First-principles data

compound & symmetry & system & method & remark & result \\
\hline
alpha-quartz SiO$_{2}$ & P3$_{2}$21 & gallium–copper complex (Ga$_{Si}$–Cu$_{i}$) & HSE & - & complex binding energy (Ga$_{Si}^{0}$ + Cu$_{i}^{+}$ ⇌ (Ga$_{Si}$–Cu$_{i}$)$^{+}$, positive if bound) 2.82 eV; complex binding energy (Ga$_{Si}^{-}$ + Cu$_{i}^{+}$ ⇌ (Ga$_{Si}$–Cu$_{i}$)$^{0}$, positive if bound) 1.48 eV \\
monoclinic Ga$_{2}$O$_{3}$ & - & indium–gallium complex (In$_{Ga}$–Ga$_{i}$) & r²SCAN & - & complex binding energy (In$_{Ga}^{0}$ + Ga$_{i}^{3+}$ ⇌ (In$_{Ga}$–Ga$_{i}$)$^{3+}$, positive if bound) 0.20 eV; complex binding energy (In$_{Ga}^{0}$ + Ga$_{i}^{+}$ ⇌ (In$_{Ga}$–Ga$_{i}$)$^{+}$, positive if bound) 0.21 eV \\
monoclinic HfO$_{2}$ & P2$_{1}$/c & carbon–copper complex (C$_{O}$–Cu$_{i}$) & HSE & C_O–Cu_i(+7) may not be converged; the host may rearrange around C_O(+6); C_O(+6) may not be converged; a level of C_O–Cu_i may be missing & complex binding energy (Fermi level at the host's own trapped hole's level, positive if bound) -3.13 eV \\